{"formula": "β-K2SO4-type Rb2ZnBr4", "xc": "r²SCAN+rVV10", "mean Bader charge (Rb) [e]": 0.86, "mean Bader charge (Zn) [e]": 1.00, "mean Bader charge (Br) [e]": -0.68}
{"formula": "Sc2WN4", "sg": "No. 14", "xc": "DFT (r2SCAN)", "density [g/cm³]": 7.02, "cohesive energy [eV/atom]": 6.39}
{"formula": "AgNb2Se4", "sg": "P3m1", "xc": "r²SCAN+rVV10", "bulk modulus [GPa]": 57}
{"formula": "MgCuP", "sg": "No. 186", "xc": "DFT (r2SCAN)", "mean electron mass [electron masses]": 0.35}